First-principles data

| crystal | space group | method | CIE 1976 lightness | a* value | b* | C* |
|---|---|---|---|---|---|---|
| ZrRhAl | Pnma, #62 | r2SCAN | 78 | 2 | 2 | 3 |
| Zr6RhIn | R-3 | r2SCAN | 82 | 0.00 | 5 | 5 |
| Zr₅Si₂Te | I4/mcm, #140 | r2SCAN | 74 | 2 | 2 | 3 |
| krutaite (copper diselenide) | - | r2SCAN | 64 | -7 | -9 | 12 |
| MnFeCoGe | F4̄3m, #216 | r2SCAN | 78 | -3 | 4 | 5 |
| Ti₄Mo₂Si₅ | Ibam, #72 | r2SCAN | 76 | -1 | 1 | 1 |
| Ta₇V₆ | R3̄m, #166 | r2SCAN | 82 | 0.00 | 0.00 | 1 |
| Y3ZnIn2 | P-3m1 | r2SCAN | 80 | 1 | -1 | 1 |
| Eu₃In₂P₄ | Pnnm, #58 | r2SCAN+rVV10 | 63 | 0.00 | -8 | 8 |
| GaHf4Se8 | R-3m | r2SCAN+rVV10 | 68 | -6 | -3 | 7 |
| MgAuZn₂ | I4̄m2, #119 | r2SCAN | 92 | -2 | 1 | 2 |
| Ca₂NiAu | Amm2, #38 | r2SCAN | 79 | 0.00 | 1 | 1 |